First-principles data

Q: What does r2SCAN give for V5C4 (space group I4/m)?
A: The bulk modulus is 243 GPa.